Simulation summary

At the r²SCAN+rVV10 level, a MoSeS/W0.25Mo0.75S2 heterobilayer shows a binding energy of 17.60 meV/Å², a spacing of 3.388 Å and an interface dipole of 0.027 eV.
At the r²SCAN+rVV10 level, a GeSe/ZrNI heterobilayer shows a binding energy of 16.95 meV/Å², a spacing of 3.543 Å and an interface dipole of 0.119 eV.
At the r²SCAN+rVV10 level, InSe on GaS shows a binding energy of 11.9 meV/Å², a spacing of 3.47 Å and an interface dipole of 0.0547 eV.
According to r²SCAN+rVV10, MoSTe on ZrSe2 (remark: unreliable, as it has next to no gap) has a binding energy of 16.51 meV/Å² and a spacing of 3.666 Å.
At the r²SCAN+rVV10 level, a PtSeS/PtTeSe heterobilayer shows a binding energy of 15.46 meV/Å², a spacing of 3.267 Å and an interface dipole of 0.081 eV.